hexagonal AlMgLa$_{3}$Se$_{7}$ [P6$_{3}$] / r2SCAN+rVV10 / F$_{vib}$ including zero-point energy at 50 K: 27 meV per atom / F$_{vib}$ including zero-point energy at 100 K: 22 meV per atom / F$_{vib}$ including zero-point energy at 200 K: 0.0 meV per atom / F$_{vib}$ including zero-point energy at 298 K: -33 meV per atom / F$_{vib}$ including zero-point energy at 600 K: -179 meV per atom / F$_{vib}$ including zero-point energy at 1000 K: -431 meV per atom
InMoO4 [C2/c] / r2SCAN+U / F$_{vib}$ including zero-point energy at 50 K: 67 meV per atom / F$_{vib}$ including zero-point energy at 100 K: 66 meV per atom / F$_{vib}$ including zero-point energy at 200 K: 57 meV per atom / F$_{vib}$ including zero-point energy at 298 K: 41 meV per atom / F$_{vib}$ including zero-point energy at 600 K: -45 meV per atom / F$_{vib}$ including zero-point energy at 1000 K: -215 meV per atom
SrMn2F6 [C2/m] / r2SCAN+U / F$_{vib}$ including zero-point energy at 50 K: 42 meV per atom / F$_{vib}$ including zero-point energy at 100 K: 39 meV per atom / F$_{vib}$ including zero-point energy at 200 K: 23 meV per atom / F$_{vib}$ including zero-point energy at 298 K: -2 meV per atom / F$_{vib}$ including zero-point energy at 600 K: -119 meV per atom / F$_{vib}$ including zero-point energy at 1000 K: -333 meV per atom
hexagonal VCrS$_{4}$ [P-6m2] / r2SCAN+rVV10 / F$_{vib}$ including zero-point energy at 50 K: 52 meV per atom / F$_{vib}$ including zero-point energy at 100 K: 50 meV per atom / F$_{vib}$ including zero-point energy at 200 K: 41 meV per atom / F$_{vib}$ including zero-point energy at 298 K: 23 meV per atom / F$_{vib}$ including zero-point energy at 600 K: -73 meV per atom / F$_{vib}$ including zero-point energy at 1000 K: -257 meV per atom
orthorhombic ZnBaS$_{2}$ [Pnma] / r2SCAN+rVV10 / F$_{vib}$ including zero-point energy at 50 K: 30 meV per atom / F$_{vib}$ including zero-point energy at 100 K: 25 meV per atom / F$_{vib}$ including zero-point energy at 200 K: 4 meV per atom / F$_{vib}$ including zero-point energy at 298 K: -28 meV per atom / F$_{vib}$ including zero-point energy at 600 K: -168 meV per atom / F$_{vib}$ including zero-point energy at 1000 K: -414 meV per atom
MgCr2O6 [Amm2] / r2SCAN+U / F$_{vib}$ including zero-point energy at 50 K: 81 meV per atom / F$_{vib}$ including zero-point energy at 100 K: 79 meV per atom / F$_{vib}$ including zero-point energy at 200 K: 70 meV per atom / F$_{vib}$ including zero-point energy at 298 K: 55 meV per atom / F$_{vib}$ including zero-point energy at 600 K: -24 meV per atom / F$_{vib}$ including zero-point energy at 1000 K: -181 meV per atom
ErSCl [Pmmn] / r2SCAN+rVV10 / F$_{vib}$ including zero-point energy at 50 K: 32 meV per atom / F$_{vib}$ including zero-point energy at 100 K: 27 meV per atom / F$_{vib}$ including zero-point energy at 200 K: 7 meV per atom / F$_{vib}$ including zero-point energy at 298 K: -23 meV per atom / F$_{vib}$ including zero-point energy at 600 K: -160 meV per atom / F$_{vib}$ including zero-point energy at 1000 K: -400 meV per atom
orthorhombic CaAl$_{2}$S$_{4}$ (calcium thioaluminate) [Pnma] / DFT-r2SCAN / F$_{vib}$ including zero-point energy at 50 K: 47 meV per atom / F$_{vib}$ including zero-point energy at 100 K: 45 meV per atom / F$_{vib}$ including zero-point energy at 200 K: 33 meV per atom / F$_{vib}$ including zero-point energy at 298 K: 12 meV per atom / F$_{vib}$ including zero-point energy at 600 K: -92 meV per atom / F$_{vib}$ including zero-point energy at 1000 K: -289 meV per atom
cubic SnBi$_{12}$O$_{20}$ [I23] / DFT-r2SCAN / F$_{vib}$ including zero-point energy at 50 K: 48 meV per atom / F$_{vib}$ including zero-point energy at 100 K: 44 meV per atom / F$_{vib}$ including zero-point energy at 200 K: 27 meV per atom / F$_{vib}$ including zero-point energy at 298 K: 2 meV per atom / F$_{vib}$ including zero-point energy at 600 K: -117 meV per atom / F$_{vib}$ including zero-point energy at 1000 K: -330 meV per atom
tetragonal MnTe$_{2}$O$_{5}$ [P4$_{2}$/nbc] / r2SCAN+U / F$_{vib}$ including zero-point energy at 50 K: 60 meV per atom / F$_{vib}$ including zero-point energy at 100 K: 58 meV per atom / F$_{vib}$ including zero-point energy at 200 K: 45 meV per atom / F$_{vib}$ including zero-point energy at 298 K: 25 meV per atom / F$_{vib}$ including zero-point energy at 600 K: -75 meV per atom / F$_{vib}$ including zero-point energy at 1000 K: -263 meV per atom
orthorhombic YLaTe$_{3}$ [Cmcm] / r2SCAN+rVV10 / F$_{vib}$ including zero-point energy at 50 K: 18 meV per atom / F$_{vib}$ including zero-point energy at 100 K: 10 meV per atom / F$_{vib}$ including zero-point energy at 200 K: -19 meV per atom / F$_{vib}$ including zero-point energy at 298 K: -60 meV per atom / F$_{vib}$ including zero-point energy at 600 K: -231 meV per atom / F$_{vib}$ including zero-point energy at 1000 K: -518 meV per atom
NH4Al(BH4)4 [Fddd] / r2SCAN+rVV10 / F$_{vib}$ including zero-point energy at 50 K: 226 meV per atom / F$_{vib}$ including zero-point energy at 100 K: 225 meV per atom / F$_{vib}$ including zero-point energy at 200 K: 220 meV per atom / F$_{vib}$ including zero-point energy at 298 K: 212 meV per atom / F$_{vib}$ including zero-point energy at 600 K: 169 meV per atom / F$_{vib}$ including zero-point energy at 1000 K: 78 meV per atom
rhombohedral AlGaAsP [R3m] / DFT-r2SCAN / F$_{vib}$ including zero-point energy at 50 K: 45 meV per atom / F$_{vib}$ including zero-point energy at 100 K: 43 meV per atom / F$_{vib}$ including zero-point energy at 200 K: 29 meV per atom / F$_{vib}$ including zero-point energy at 298 K: 7 meV per atom / F$_{vib}$ including zero-point energy at 600 K: -103 meV per atom / F$_{vib}$ including zero-point energy at 1000 K: -307 meV per atom
Pt (platinum) / DFT-r2SCAN / F$_{vib}$ including zero-point energy at 50 K: 21 meV per atom / F$_{vib}$ including zero-point energy at 100 K: 15 meV per atom / F$_{vib}$ including zero-point energy at 200 K: -11 meV per atom / F$_{vib}$ including zero-point energy at 298 K: -49 meV per atom / F$_{vib}$ including zero-point energy at 600 K: -209 meV per atom / F$_{vib}$ including zero-point energy at 1000 K: -480 meV per atom
IrGe4 [P3121] / DFT-r2SCAN / F$_{vib}$ including zero-point energy at 50 K: 29 meV per atom / F$_{vib}$ including zero-point energy at 100 K: 26 meV per atom / F$_{vib}$ including zero-point energy at 200 K: 7 meV per atom / F$_{vib}$ including zero-point energy at 298 K: -23 meV per atom / F$_{vib}$ including zero-point energy at 600 K: -159 meV per atom / F$_{vib}$ including zero-point energy at 1000 K: -398 meV per atom
K2NaAlF6 [Fm-3m] / DFT-r2SCAN / F$_{vib}$ including zero-point energy at 50 K: 50 meV per atom / F$_{vib}$ including zero-point energy at 100 K: 48 meV per atom / F$_{vib}$ including zero-point energy at 200 K: 34 meV per atom / F$_{vib}$ including zero-point energy at 298 K: 12 meV per atom / F$_{vib}$ including zero-point energy at 600 K: -94 meV per atom / F$_{vib}$ including zero-point energy at 1000 K: -293 meV per atom
tetragonal SnMgAg$_{2}$S$_{4}$ [P-42m] / DFT-r2SCAN / F$_{vib}$ including zero-point energy at 50 K: 33 meV per atom / F$_{vib}$ including zero-point energy at 100 K: 28 meV per atom / F$_{vib}$ including zero-point energy at 200 K: 6 meV per atom / F$_{vib}$ including zero-point energy at 298 K: -26 meV per atom / F$_{vib}$ including zero-point energy at 600 K: -167 meV per atom / F$_{vib}$ including zero-point energy at 1000 K: -412 meV per atom
tetragonal Pt$_{8}$V [I4/mmm] / DFT-r2SCAN / F$_{vib}$ including zero-point energy at 50 K: 23 meV per atom / F$_{vib}$ including zero-point energy at 100 K: 18 meV per atom / F$_{vib}$ including zero-point energy at 200 K: -5 meV per atom / F$_{vib}$ including zero-point energy at 298 K: -41 meV per atom / F$_{vib}$ including zero-point energy at 600 K: -192 meV per atom / F$_{vib}$ including zero-point energy at 1000 K: -453 meV per atom
defect stannite zinc selenogallate [I-42m] / DFT-r2SCAN / F$_{vib}$ including zero-point energy at 50 K: 29 meV per atom / F$_{vib}$ including zero-point energy at 100 K: 24 meV per atom / F$_{vib}$ including zero-point energy at 200 K: 4 meV per atom / F$_{vib}$ including zero-point energy at 298 K: -28 meV per atom / F$_{vib}$ including zero-point energy at 600 K: -168 meV per atom / F$_{vib}$ including zero-point energy at 1000 K: -414 meV per atom
triclinic AgRb$_{2}$PS$_{4}$ [P-1] / r2SCAN+rVV10 / F$_{vib}$ including zero-point energy at 50 K: 35 meV per atom / F$_{vib}$ including zero-point energy at 100 K: 29 meV per atom / F$_{vib}$ including zero-point energy at 200 K: 5 meV per atom / F$_{vib}$ including zero-point energy at 298 K: -28 meV per atom / F$_{vib}$ including zero-point energy at 600 K: -172 meV per atom / F$_{vib}$ including zero-point energy at 1000 K: -421 meV per atom
HoIn3 [Pm-3m] / DFT-r2SCAN / F$_{vib}$ including zero-point energy at 50 K: 16 meV per atom / F$_{vib}$ including zero-point energy at 100 K: 9 meV per atom / F$_{vib}$ including zero-point energy at 200 K: -21 meV per atom / F$_{vib}$ including zero-point energy at 298 K: -63 meV per atom / F$_{vib}$ including zero-point energy at 600 K: -237 meV per atom / F$_{vib}$ including zero-point energy at 1000 K: -527 meV per atom
NiSeO3 [Pnma] / r2SCAN+U / F$_{vib}$ including zero-point energy at 50 K: 67 meV per atom / F$_{vib}$ including zero-point energy at 100 K: 66 meV per atom / F$_{vib}$ including zero-point energy at 200 K: 58 meV per atom / F$_{vib}$ including zero-point energy at 298 K: 42 meV per atom / F$_{vib}$ including zero-point energy at 600 K: -43 meV per atom / F$_{vib}$ including zero-point energy at 1000 K: -210 meV per atom
triclinic MgGe$_{2}$O$_{5}$ [P-1] / DFT-r2SCAN / F$_{vib}$ including zero-point energy at 50 K: 79 meV per atom / F$_{vib}$ including zero-point energy at 100 K: 78 meV per atom / F$_{vib}$ including zero-point energy at 200 K: 72 meV per atom / F$_{vib}$ including zero-point energy at 298 K: 60 meV per atom / F$_{vib}$ including zero-point energy at 600 K: -11 meV per atom / F$_{vib}$ including zero-point energy at 1000 K: -160 meV per atom
rhombohedral MoNiF$_{6}$ [R-3] / r2SCAN+U / F$_{vib}$ including zero-point energy at 50 K: 53 meV per atom / F$_{vib}$ including zero-point energy at 100 K: 51 meV per atom / F$_{vib}$ including zero-point energy at 200 K: 40 meV per atom / F$_{vib}$ including zero-point energy at 298 K: 19 meV per atom / F$_{vib}$ including zero-point energy at 600 K: -81 meV per atom / F$_{vib}$ including zero-point energy at 1000 K: -272 meV per atom
AlCr$_{4}$B$_{6}$ MAB phase / DFT-r2SCAN / F$_{vib}$ including zero-point energy at 50 K: 91 meV per atom / F$_{vib}$ including zero-point energy at 100 K: 91 meV per atom / F$_{vib}$ including zero-point energy at 200 K: 87 meV per atom / F$_{vib}$ including zero-point energy at 298 K: 77 meV per atom / F$_{vib}$ including zero-point energy at 600 K: 17 meV per atom / F$_{vib}$ including zero-point energy at 1000 K: -116 meV per atom
monoclinic Fe$_{2}$K$_{4}$O$_{5}$ [P2$_{1}$/c] / r2SCAN+U / F$_{vib}$ including zero-point energy at 50 K: 49 meV per atom / F$_{vib}$ including zero-point energy at 100 K: 46 meV per atom / F$_{vib}$ including zero-point energy at 200 K: 33 meV per atom / F$_{vib}$ including zero-point energy at 298 K: 10 meV per atom / F$_{vib}$ including zero-point energy at 600 K: -100 meV per atom / F$_{vib}$ including zero-point energy at 1000 K: -303 meV per atom
trigonal InSiTe$_{3}$ [P-31m] / r2SCAN+rVV10 / F$_{vib}$ including zero-point energy at 50 K: 26 meV per atom / F$_{vib}$ including zero-point energy at 100 K: 19 meV per atom / F$_{vib}$ including zero-point energy at 200 K: -8 meV per atom / F$_{vib}$ including zero-point energy at 298 K: -46 meV per atom / F$_{vib}$ including zero-point energy at 600 K: -204 meV per atom / F$_{vib}$ including zero-point energy at 1000 K: -474 meV per atom
TaW3 [Cmcm] / DFT-r2SCAN / F$_{vib}$ including zero-point energy at 50 K: 30 meV per atom / F$_{vib}$ including zero-point energy at 100 K: 27 meV per atom / F$_{vib}$ including zero-point energy at 200 K: 9 meV per atom / F$_{vib}$ including zero-point energy at 298 K: -19 meV per atom / F$_{vib}$ including zero-point energy at 600 K: -150 meV per atom / F$_{vib}$ including zero-point energy at 1000 K: -384 meV per atom
monoclinic TaFeSr$_{2}$O$_{6}$ [P2$_{1}$/c] / r2SCAN+U / F$_{vib}$ including zero-point energy at 50 K: 58 meV per atom / F$_{vib}$ including zero-point energy at 100 K: 56 meV per atom / F$_{vib}$ including zero-point energy at 200 K: 44 meV per atom / F$_{vib}$ including zero-point energy at 298 K: 25 meV per atom / F$_{vib}$ including zero-point energy at 600 K: -73 meV per atom / F$_{vib}$ including zero-point energy at 1000 K: -259 meV per atom
monoclinic La$_{2}$Cl$_{5}$ [P2$_{1}$/m] / r2SCAN+rVV10 / F$_{vib}$ including zero-point energy at 50 K: 28 meV per atom / F$_{vib}$ including zero-point energy at 100 K: 23 meV per atom / F$_{vib}$ including zero-point energy at 200 K: 2 meV per atom / F$_{vib}$ including zero-point energy at 298 K: -29 meV per atom / F$_{vib}$ including zero-point energy at 600 K: -171 meV per atom / F$_{vib}$ including zero-point energy at 1000 K: -418 meV per atom
rhombohedral ZnSiAs$_{2}$ (zinc silicon diarsenide) [R3m] / DFT-r2SCAN / F$_{vib}$ including zero-point energy at 50 K: 37 meV per atom / F$_{vib}$ including zero-point energy at 100 K: 33 meV per atom / F$_{vib}$ including zero-point energy at 200 K: 16 meV per atom / F$_{vib}$ including zero-point energy at 298 K: -12 meV per atom / F$_{vib}$ including zero-point energy at 600 K: -138 meV per atom / F$_{vib}$ including zero-point energy at 1000 K: -364 meV per atom
tetragonal garnet calcium metagermanate / DFT-r2SCAN / F$_{vib}$ including zero-point energy at 50 K: 71 meV per atom / F$_{vib}$ including zero-point energy at 100 K: 70 meV per atom / F$_{vib}$ including zero-point energy at 200 K: 62 meV per atom / F$_{vib}$ including zero-point energy at 298 K: 48 meV per atom / F$_{vib}$ including zero-point energy at 600 K: -32 meV per atom / F$_{vib}$ including zero-point energy at 1000 K: -193 meV per atom